First-principles data

Within Boltzmann transport at a constant relaxation time (r2SCAN's bands fitted to HSE06's, with spin-orbit coupling), Bi2Sb2Te3Se3 (space group R3m) (temperature: 600, bands: hse06) is found to have a Seebeck coefficient without doping at 600 K of 139 μV/K.